DFT results

Within r2SCAN+SOC, trigonal ordered Mg0.5Hg0.5Se (P3m1) (remark: The undoped crystal's own electrons and holes change the coefficient by 10 μV/K or more up to 10¹⁸ per cm³ at 600 K and up to 10¹⁹ at 900 K, and the second set's often at heavier doping and lower temperature too. Those values, of which some even have their sign reversed, hang on the gap, and on giving electrons and holes the same relaxation time. r2SCAN usually makes a gap too narrow. HSE06 gives these bands a gap of 1.03 eV) is found to have a undoped Seebeck coefficient with scattering by density of states (600 K) of -510 μV/K and a undoped Seebeck coefficient with scattering by density of states (900 K) of -331 μV/K.
Within r2SCAN+SOC, trigonal cesium hexachlorocerate(IV) (P-3m1) is found to have a undoped Seebeck coefficient with scattering by density of states (900 K) of 1089 μV/K.
cubic ZnRh2Se4 (zinc rhodium selenide) (Fd-3m) was studied in r2SCAN+SOC (remark: The undoped crystal's own electrons and holes change the coefficient by 10 μV/K or more up to 10¹⁹ per cm³ at 600 K and up to 10²⁰ at 900 K, and the second set's often at heavier doping and lower temperature too. Those values, of which some even have their sign reversed, hang on the gap, and on giving electrons and holes the same relaxation time. r2SCAN usually makes a gap too narrow. HSE06 gives these bands a gap of 1.17 eV), where its undoped Seebeck coefficient with scattering by density of states (300 K) equals -1001 μV/K, its undoped Seebeck coefficient with scattering by density of states (600 K) equals -504 μV/K and its undoped Seebeck coefficient with scattering by density of states (900 K) equals -344 μV/K.
Within r2SCAN+SOC, orthorhombic digallium pentatelluride (Cmc21) (remark: The undoped crystal's own electrons and holes change the coefficient by 10 μV/K or more up to 10¹⁹ per cm³ at 900 K, and the second set's often at heavier doping and lower temperature too. Those values hang on the gap, and on giving electrons and holes the same relaxation time. r2SCAN usually makes a gap too narrow) is found to have a undoped Seebeck coefficient with scattering by density of states (600 K) of -256 μV/K and a undoped Seebeck coefficient with scattering by density of states (900 K) of -253 μV/K.
3R-molybdenum ditelluride was studied in r2SCAN+SOC (remark: The undoped crystal's own electrons and holes change the coefficient by 10 μV/K or more up to 10¹⁹ per cm³ at 900 K, and the second set's often at heavier doping and lower temperature too. Those values hang on the gap, and on giving electrons and holes the same relaxation time. r2SCAN usually makes a gap too narrow. HSE06 gives these bands a gap of 1.18 eV), where its undoped Seebeck coefficient with scattering by density of states (600 K) equals 6 μV/K and its undoped Seebeck coefficient with scattering by density of states (900 K) equals 14 μV/K.
Sb2Se3 (C2/m) was studied in r2SCAN+SOC (remark: The undoped crystal's own electrons and holes change the coefficient by 10 μV/K or more up to 10¹⁸ per cm³ at 600 K and up to 10¹⁹ at 900 K, and the second set's often at heavier doping and lower temperature too. Those values, of which some even have their sign reversed, hang on the gap, and on giving electrons and holes the same relaxation time. r2SCAN usually makes a gap too narrow. HSE06 gives these bands a gap of 0.75 eV), where its undoped Seebeck coefficient with scattering by density of states (300 K) equals -738 μV/K, its undoped Seebeck coefficient with scattering by density of states (600 K) equals -393 μV/K and its undoped Seebeck coefficient with scattering by density of states (900 K) equals -290 μV/K.
HfZrTiPd4As4 (Pm) was studied in HSE06+SOC, where its undoped Seebeck coefficient with scattering by density of states (300 K) equals 7 μV/K, its undoped Seebeck coefficient with scattering by density of states (600 K) equals 9 μV/K and its undoped Seebeck coefficient with scattering by density of states (900 K) equals 12 μV/K.
rhombohedral CaBi3O6 (calcium bismuth oxide) (R-3) was studied in r2SCAN+SOC (remark: The undoped crystal's own electrons and holes change the coefficient by 10 μV/K or more up to 10²¹ per cm³ at 300 K, up to 10²¹ at 600 K and up to 10²¹ at 900 K, and the second set's often at heavier doping and lower temperature too. Those values hang on the overlap, and on giving electrons and holes the same relaxation time. r2SCAN can close a real gap. HSE06 gives these bands no gap), where its undoped Seebeck coefficient with scattering by density of states (300 K) equals 11 μV/K, its undoped Seebeck coefficient with scattering by density of states (600 K) equals 19 μV/K and its undoped Seebeck coefficient with scattering by density of states (900 K) equals 23 μV/K.
Within HSE06+SOC, rhombohedral indium sulfide (R-3c) is found to have a undoped Seebeck coefficient with scattering by density of states (900 K) of -706 μV/K.
tetragonal Cu2InGaS4 (copper indium gallium sulfide) (I-4) was studied in r2SCAN+SOC (remark: The undoped crystal's own electrons and holes change the coefficient by 10 μV/K or more up to 10¹⁹ per cm³ at 900 K, and the second set's often at heavier doping and lower temperature too. Those values hang on the gap, and on giving electrons and holes the same relaxation time. r2SCAN usually makes a gap too narrow. HSE06 gives these bands a gap of 1.67 eV), where its undoped Seebeck coefficient with scattering by density of states (600 K) equals -627 μV/K and its undoped Seebeck coefficient with scattering by density of states (900 K) equals -400 μV/K.
orthorhombic ScSnSe3 (scandium tin selenide) (Cmc21) was studied in HSE06+SOC, where its undoped Seebeck coefficient with scattering by density of states (300 K) equals -3 μV/K, its undoped Seebeck coefficient with scattering by density of states (600 K) equals -5 μV/K and its undoped Seebeck coefficient with scattering by density of states (900 K) equals -7 μV/K.
orthorhombic CdHg2TeSe2 (Cmc21) was studied in r2SCAN+SOC (remark: The undoped crystal's own electrons and holes change the coefficient by 10 μV/K or more up to 10¹⁹ per cm³ at 300 K, up to 10²⁰ at 600 K and up to 10²⁰ at 900 K, and the second set's often at heavier doping and lower temperature too. Those values, of which some even have their sign reversed, hang on the gap, and on giving electrons and holes the same relaxation time. r2SCAN usually makes a gap too narrow. HSE06 gives these bands a gap of 0.29 eV), where its undoped Seebeck coefficient with scattering by density of states (300 K) equals -51 μV/K, its undoped Seebeck coefficient with scattering by density of states (600 K) equals -40 μV/K and its undoped Seebeck coefficient with scattering by density of states (900 K) equals -37 μV/K.
CrN2 (P-6m2) was studied in r2SCAN+SOC (remark: The undoped crystal's own electrons and holes change the coefficient by 10 μV/K or more up to 10¹⁸ per cm³ at 600 K and up to 10¹⁹ at 900 K, and the second set's often at heavier doping and lower temperature too. Those values hang on the gap, and on giving electrons and holes the same relaxation time. r2SCAN usually makes a gap too narrow. HSE06 gives these bands a gap of 0.47 eV), where its undoped Seebeck coefficient with scattering by density of states (300 K) equals 747 μV/K, its undoped Seebeck coefficient with scattering by density of states (600 K) equals 395 μV/K and its undoped Seebeck coefficient with scattering by density of states (900 K) equals 291 μV/K.
Sr3Te2S (P-3m1) was studied in r2SCAN+SOC, where its undoped Seebeck coefficient with scattering by density of states (900 K) equals -108 μV/K.
Within HSE06+SOC, monoclinic Rb6AlSb3 (rubidium aluminum antimonide) (P21/m) is found to have a undoped Seebeck coefficient with scattering by density of states (600 K) of -750 μV/K and a undoped Seebeck coefficient with scattering by density of states (900 K) of -499 μV/K.
monoclinic bismuth disulfide (C2/m) was studied in r2SCAN+SOC (remark: The undoped crystal's own electrons and holes change the coefficient by 10 μV/K or more up to 10¹⁸ per cm³ at 900 K, and the second set's often at heavier doping and lower temperature too. Those values hang on the gap, and on giving electrons and holes the same relaxation time. r2SCAN usually makes a gap too narrow. HSE06 gives these bands a gap of 1.23 eV), where its undoped Seebeck coefficient with scattering by density of states (600 K) equals -403 μV/K and its undoped Seebeck coefficient with scattering by density of states (900 K) equals -210 μV/K.
Within HSE06+SOC, monoclinic ZrTi2Ni4As4 (zirconium titanium nickel arsenide) (Pm) is found to have a undoped Seebeck coefficient with scattering by density of states (300 K) of 11 μV/K, a undoped Seebeck coefficient with scattering by density of states (600 K) of 19 μV/K and a undoped Seebeck coefficient with scattering by density of states (900 K) of 27 μV/K.
Within r2SCAN+SOC, monoclinic YSc3S6 (yttrium scandium sulfide) (P21/m) (remark: The undoped crystal's own electrons and holes change the coefficient by 10 μV/K or more up to 10¹⁸ per cm³ at 900 K, and the second set's often at heavier doping and lower temperature too. Those values hang on the gap, and on giving electrons and holes the same relaxation time. r2SCAN usually makes a gap too narrow. HSE06 gives these bands a gap of 1.55 eV) is found to have a undoped Seebeck coefficient with scattering by density of states (600 K) of 233 μV/K and a undoped Seebeck coefficient with scattering by density of states (900 K) of 125 μV/K.
monoclinic copper germanium sulfide was studied in r2SCAN+SOC (remark: The undoped crystal's own electrons and holes change the coefficient by 10 μV/K or more up to 10¹⁹ per cm³ at 600 K and up to 10¹⁹ at 900 K, and the second set's often at heavier doping and lower temperature too. Those values, of which some even have their sign reversed, hang on the gap, and on giving electrons and holes the same relaxation time. r2SCAN usually makes a gap too narrow. HSE06 gives these bands a gap of 1.20 eV), where its undoped Seebeck coefficient with scattering by density of states (300 K) equals -690 μV/K, its undoped Seebeck coefficient with scattering by density of states (600 K) equals -330 μV/K and its undoped Seebeck coefficient with scattering by density of states (900 K) equals -218 μV/K.
Within r2SCAN+SOC, tetragonal BaHfN2 (barium hafnium nitride) (P4/nmm) is found to have a undoped Seebeck coefficient with scattering by density of states (900 K) of -832 μV/K.
Within r2SCAN+SOC, Sm4N2S3 (C2/m) is found to have a undoped Seebeck coefficient with scattering by density of states (900 K) of 18 μV/K.
rhombohedral zirconium diselenide (R-3m) was studied in HSE06+SOC, where its undoped Seebeck coefficient with scattering by density of states (600 K) equals 337 μV/K and its undoped Seebeck coefficient with scattering by density of states (900 K) equals 173 μV/K.
Within r2SCAN+SOC, monoclinic Ag2SrSiSe2S2 (C2) (remark: The undoped crystal's own electrons and holes change the coefficient by 10 μV/K or more up to 10¹⁸ per cm³ at 900 K, and the second set's often at heavier doping and lower temperature too. Those values hang on the gap, and on giving electrons and holes the same relaxation time. r2SCAN usually makes a gap too narrow. HSE06 gives these bands a gap of 1.35 eV) is found to have a undoped Seebeck coefficient with scattering by density of states (600 K) of -402 μV/K and a undoped Seebeck coefficient with scattering by density of states (900 K) of -267 μV/K.
Within HSE06+SOC, tetragonal thorium oxyselenide (P4/nmm) is found to have a undoped Seebeck coefficient with scattering by density of states (900 K) of -256 μV/K.